DFT results

crystal, space group, system, theory, γ [mJ/(mol K²)]
Co7Pt, #225, +2% isotropic strain within the (001) plane, PBEsol+DMFT, 128.48
VS3, #2, sheared by +4.5% between the [100] and [010] axes, PBEsol+DMFT, 16.048
MoAs2, C2/m, started as C2/m, PBEsol+DMFT, 2.682
V2Ru, #164, -, PBEsol+DMFT, 6.150
Cr2C, #70, -, PBEsol+DMFT, 5.661
NbIrGa5, P4/mmm, at 15 GPa, PBEsol+DMFT, 8.043
FeB2, #194, "(10-10) facet, 4.8 Å thick", PBEsol+DMFT, 8.667
RuPtZnAl, #216, -, PBEsol+DMFT, 2.972
Fe2MnB2, #127, -, PBEsol+DMFT, 77.65
VGe2, #139, -, PBEsol+DMFT, 3.645
HfFeGa5, #123, -, PBEsol+DMFT, 7.595
YCuCoP2, #119, -, PBEsol+DMFT, 4.755
Ti4MoAl3, #139, -, PBEsol+DMFT, 17.720
RhPtNiGa, #216, +2.25% isotropic strain within the (110) plane, PBEsol+DMFT, 31.264
Mo3IrPt2, #10, -, PBEsol+DMFT, 8.598
TaMoSi2C4, #156, at a pressure of 6 GPa, PBEsol+DMFT, 7.368